First-principles data

- orthorhombic lithium cerium nickel sulfide (LiCe$_{2}$NiS$_{5}$) (space group No. 36): r²SCAN magnetic moment 0.00 μB per formula unit
- tetragonal calcium bismuth telluride (CaBiTe$_{2}$) (space group No. 123): r²SCAN magnetic moment 0.00 μB per formula unit
- cubic Mg-V-Ru compound MgV$_{3}$Ru$_{4}$ (space group No. 229): r²SCAN magnetic moment 0.82 μB per formula unit
- tetragonal Fe-Cu-Ga compound FeCuGa$_{2}$ (space group No. 123): r²SCAN (remark: doubtful: it relaxed to a cell whose proportions differ from the given one's by over 8%; another spin order may be lower) magnetic moment 2.42 μB per formula unit
- Ca2FeNiH6 (space group Fm-3m): r²SCAN magnetic moment 0.00 μB per formula unit
- trigonal sodium copper tantalum nitride (NaCuTa$_{2}$N$_{4}$) (space group No. 164): r2SCANh magnetic moment 0.00 μB per formula unit
- cubic titanium carbide (TiC) (space group No. 221): PBE magnetic moment 0.4 μB per formula unit
- Mn2Pt (space group I4/mmm): r²SCAN magnetic moment 0.00 μB per formula unit
- orthorhombic Ba-Pd compound BaPd (space group No. 63): PBEsol magnetic moment 0.00 μB per formula unit
- CoNi4Sb4Te (space group P3m1): r²SCAN magnetic moment 0.00 μB per formula unit
- trigonal lithium hafnium nitride (Li$_{2}$HfN$_{2}$) (space group No. 164): r2SCAN+D4 magnetic moment 0.00 μB per formula unit
- Ce2AuZnSi2 (space group P-6m2): AM05+U+SOC (remark: another spin order may be lower) magnetic moment 0.93 μB per formula unit
- hexagonal chromium iron phosphide (CrFeP) (space group No. 189): r²SCAN magnetic moment 0.00 μB per formula unit
- B19 TiPt: r2SCAN+D3 (remark: in its own antiferromagnetic order) magnetic moment 0.00 μB per formula unit
- CsLu2Cu3Se5 (space group Cmcm): r2SCAN+rVV10 magnetic moment 0.00 μB per formula unit
- trigonal Ti$_{4}$P$_{3}$S (space group No. 164): r²SCAN magnetic moment 0.00 μB per formula unit
- monoclinic lithium zirconium iridium telluride (Li$_{3}$Zr$_{2}$Ir$_{4}$Te$_{12}$) (space group No. 6): r2SCAN+rVV10 magnetic moment 0.00 μB per formula unit
- trigonal W-Mo-Co compound WMoCo (space group No. 156): rSCAN (remark: another spin order may be lower) magnetic moment 1.57 μB per formula unit
- pyrochlore yttrium zirconate: PBEsol magnetic moment 0.00 μB per formula unit
- monoclinic Li$_{3}$SbNi$_{2}$O$_{6}$ (space group No. 12): mTASK (remark: other calculations of this phase find no net moment) magnetic moment 4.00 μB per formula unit
- BiAlSe3 (space group Ama2): HSE06+D3 magnetic moment 0.00 μB per formula unit
- tetragonal Co-Ni-Cu compound CoNiCu$_{4}$ (space group No. 123): r²SCAN (remark: another spin order may be lower) magnetic moment 1.74 μB per formula unit
- monoclinic copper(II) iodate (Cu(IO$_{3}$)$_{2}$) (space group No. 4): r2SCAN+U magnetic moment 0.00 μB per formula unit
- tetragonal Fe-Rh-Ir compound FeRh$_{2}$Ir$_{5}$ (space group No. 139): r²SCAN magnetic moment 0.00 μB per formula unit